{"compound": "tetragonal Mg7In", "space_group": "I4/mmm, no. 139", "method": "r2SCAN", "interband contribution to ε2 at 3 eV": 3.4, "interband contribution to ε2 at 5 eV": 0.71}
{"compound": "BaGaSbF", "space_group": "P4/nmm", "method": "r²SCAN+rVV10", "interband contribution to ε2 at 3 eV": 6.3, "interband contribution to ε2 at 5 eV": 8.6}
{"compound": "orthorhombic Pd6Ag5Ga", "space_group": "Immm, no. 71", "method": "r2SCAN", "interband contribution to ε2 at 0.5 eV": 47, "interband contribution to ε2 at 0.75 eV": 24, "interband contribution to ε2 at 1 eV": 23, "interband contribution to ε2 at 1.25 eV": 25, "interband contribution to ε2 at 1.5 eV": 24, "interband contribution to ε2 at 2 eV": 17}
{"compound": "tetragonal SrMgRu2Ge2", "space_group": "P4mm, no. 99", "method": "r2SCAN", "interband contribution to ε2 at 0.5 eV": 8.3, "interband contribution to ε2 at 0.75 eV": 17, "interband contribution to ε2 at 1 eV": 23, "interband contribution to ε2 at 1.25 eV": 30, "interband contribution to ε2 at 1.5 eV": 16, "interband contribution to ε2 at 2 eV": 13}
{"compound": "monoclinic CaY2ScSe4", "space_group": "P2/m, no. 10", "method": "r2SCAN", "interband contribution to ε2 at 0.5 eV": 37, "interband contribution to ε2 at 0.75 eV": 9.7, "interband contribution to ε2 at 1 eV": 4.2, "interband contribution to ε2 at 1.25 eV": 3.1, "interband contribution to ε2 at 1.5 eV": 2.3, "interband contribution to ε2 at 2 eV": 1.3}
{"compound": "tetragonal Ca2TiIr4Si3", "space_group": "P-4m2, no. 115", "method": "r2SCAN", "interband contribution to ε2 at 0.5 eV": 33, "interband contribution to ε2 at 0.75 eV": 25, "interband contribution to ε2 at 1 eV": 22, "interband contribution to ε2 at 1.25 eV": 20, "interband contribution to ε2 at 1.5 eV": 25, "interband contribution to ε2 at 2 eV": 17}
{"compound": "orthorhombic Ni3CuGe2", "space_group": "Imma, no. 74", "method": "r2SCAN", "interband contribution to ε2 at 3 eV": 9.1, "interband contribution to ε2 at 5 eV": 12}
{"compound": "YbCuSb", "space_group": "P63/mmc", "method": "r2SCAN", "interband contribution to ε2 at 0.5 eV": 19, "interband contribution to ε2 at 0.75 eV": 18, "interband contribution to ε2 at 1 eV": 13, "interband contribution to ε2 at 1.25 eV": 5.2, "interband contribution to ε2 at 1.5 eV": 4.0, "interband contribution to ε2 at 2 eV": 21}
{"compound": "orthorhombic ordered Hf0.5Zr0.5Ga", "space_group": "Amm2, no. 38", "method": "r2SCAN", "interband contribution to ε2 at 3 eV": 13, "interband contribution to ε2 at 5 eV": 10}
{"compound": "La2NiGa4Sn2", "space_group": "I4/mmm", "method": "r2SCAN", "interband contribution to ε2 at 3 eV": 15, "interband contribution to ε2 at 5 eV": 9.1}
{"compound": "LiNi2P2", "space_group": "I4/mmm", "method": "r2SCAN", "interband contribution to ε2 at 0.5 eV": 47, "interband contribution to ε2 at 0.75 eV": 33, "interband contribution to ε2 at 1 eV": 28, "interband contribution to ε2 at 1.25 eV": 16, "interband contribution to ε2 at 1.5 eV": 15, "interband contribution to ε2 at 2 eV": 8.3}
{"compound": "tetragonal LiLa2Ir4Ge3", "space_group": "P-4m2, no. 115", "method": "r2SCAN", "interband contribution to ε2 at 0.5 eV": 40, "interband contribution to ε2 at 0.75 eV": 30, "interband contribution to ε2 at 1 eV": 19, "interband contribution to ε2 at 1.25 eV": 23, "interband contribution to ε2 at 1.5 eV": 22, "interband contribution to ε2 at 2 eV": 19}